| Formula | Symmetry | Theory | Result |
|---|---|---|---|
| Mg2Sb | I4/mmm | r²SCAN | Sb-5s N(EF) per eV per Sb atom 0.019; Sb-5p N(EF) per eV per Sb atom 0.22 |
| Y2Pt8P | Amm2 | r²SCAN | Y-4d N(EF) per eV per Y atom 0.31; Pt-5d N(EF) per eV per Pt atom 0.30; P-3p N(EF) per eV per P atom 0.23 |
| ordered La3Mg1.5Zn0.5 | P21/m | r²SCAN | La-5d N(EF) per eV per La atom 1.29; La-4f N(EF) per eV per La atom 0.11; Zn-3d N(EF) per eV per Zn atom 0.017 |
| W6Mo2Cr | Fmmm | r²SCAN | W-5d N(EF) per eV per W atom 0.36; Mo-4d N(EF) per eV per Mo atom 0.37; Cr-3d N(EF) per eV per Cr atom 0.73 |
| Pt3CuBe2 | P4/mmm | r²SCAN | Pt-5d N(EF) per eV per Pt atom 0.26; Cu-3d N(EF) per eV per Cu atom 0.17 |
| Mo12Ga2AlSi | Pmmm | r²SCAN | Mo-4d N(EF) per eV per Mo atom 0.55; Ga-4s N(EF) per eV per Ga atom 0.011; Ga-4p N(EF) per eV per Ga atom 0.13; Al-3p N(EF) per eV per Al atom 0.16; Si-3p N(EF) per eV per Si atom 0.14 |
| LaWFe11 | Imm2 | r²SCAN | La-5d N(EF) per eV per La atom 0.49; La-4f N(EF) per eV per La atom 0.060; W-5d N(EF) per eV per W atom 1.18; Fe-3d N(EF) per eV per Fe atom 0.47 |
| La6GeSe2S3 | C2/m | r2SCAN+rVV10 | La-5d N(EF) per eV per La atom 0.55; La-4f N(EF) per eV per La atom 0.12; Ge-4s N(EF) per eV per Ge atom 0.001; Ge-4p N(EF) per eV per Ge atom 0.16; Se-4p N(EF) per eV per Se atom 0.053; S-3p N(EF) per eV per S atom 0.043 |